Computed values

Ni3Ga [Fm-3m] / PBEsol+DMFT / Sommerfeld coefficient γ 9.352 mJ/(mol K²) [expt.: Ni3Ga (Cu3Au type, Pm-3m): Sommerfeld coefficient = 24 mJ/(mol K²)]
NiSn2 [Fm-3m, No. 225] / PBEsol+DMFT / Sommerfeld coefficient γ 3.198 mJ/(mol K²)